DFT results

Hg2Mg2Se3S in Pm, monoclinic was studied in PBEsol+D3(BJ), where its conduction-band effective mass equals 0.08 mₑ.
Within rev-vdW-DF2, MoW3S8 in Imm2, orthorhombic (-3% biaxial strain parallel to (010)) (remark: doubtful) is found to have a conduction-band effective mass of 0.47 mₑ.
TiBiAsO5 in P-1, triclinic was studied in r2SCAN+rVV10, where its conduction-band effective mass equals 1.50 mₑ.
InPmPbBr6 in P-31c, trigonal was studied in r2SCAN+rVV10, where its conduction-band effective mass equals 2.20 mₑ.
B6As5Sb in Pm was studied in GFN1-xTB (tight binding), where its conduction-band effective mass equals 0.33 mₑ.
Within r2SCAN+U, TcCrO4Cl in P-1, triclinic is found to have a conduction-band effective mass of 11.00 mₑ.
Within HSE06 with spin-orbit coupling where it matters, over all directions, Sn2InBr5 in I4/mcm, tetragonal is found to have a conduction-band effective mass of 0.45 mₑ.
Within r2SCAN+rVV10, Pb2SrS3 in Immm, orthorhombic is found to have a conduction-band effective mass of 0.34 mₑ.
Within SG4, C12H14N4O6Zn in P-1, triclinic is found to have a conduction-band effective mass of 1.86 mₑ.
CuC8H16S4I in I4, tetragonal was studied in r2SCAN+rVV10, where its conduction-band effective mass equals 1.70 mₑ.
CaMg5S6 in C2/m was studied in DFT-r2SCAN, where its conduction-band effective mass equals 0.47 mₑ.
Within r2SCAN+rVV10, InSiTe3 in P-31m, trigonal is found to have a conduction-band effective mass of 0.35 mₑ.
Within r2SCAN+rVV10, C12H11IO in P-1, triclinic is found to have a conduction-band effective mass of 1.90 mₑ.
CrLuSr2O6 in C2/m, monoclinic was studied in r2SCAN+U, where its conduction-band effective mass equals 1.50 mₑ.
VTaMg4As6 in Cm, monoclinic was studied in OFR2, where its conduction-band effective mass equals 0.82 mₑ.
PuCsCO5 in P6_3/mmc, hexagonal was studied in DFT-r2SCAN (remark: doubtful), where its conduction-band effective mass equals 9.02 mₑ.